1. Ga2InRhSc4 (space group No. 166): r2SCAN mean Bader basin volume (Sc) 11.8 Å³, mean Bader basin volume (Rh) 27.8 Å³, mean Bader basin volume (In) 28.5 Å³, mean Bader basin volume (Ga) 24.6 Å³